First-principles data

According to DD-RSH-CAM, interstitial O in SrSiO3 in Pm-3m has a (0/2-) transition level above the valence band of 5.34 eV and a (0/2-) transition level below the conduction band of 0.80 eV. At the PBE0 level, C on O's site next to In on Hf's site in monoclinic HfO2 in P21/c (remark: the host may rearrange around C_O–In_Hf(+5)) shows a (5+/3+) transition level above the valence band of 2.71 eV. At the HSE06 level, the yttrium self-interstitial (Y_i) in O6ScY3 in Cmc21 (remark: further charges may be stable) shows a (3+/2+) triple donor level above the valence band of 4.01 eV, a (3+/2+) triple donor level below the conduction band of 1.38 eV, a (2+/+) double donor level above the valence band of 4.79 eV and a (2+/+) double donor level below the conduction band of 0.60 eV. According to HSE06, Ga on Zr's site next to Sc on Zr's site in monoclinic ZrO2 in P21/c (remark: the host may rearrange around Ga_Zr–Sc_Zr(0)) has a (0/2-) transition level above the valence band of 1.53 eV and a (0/2-) transition level below the conduction band of 3.68 eV.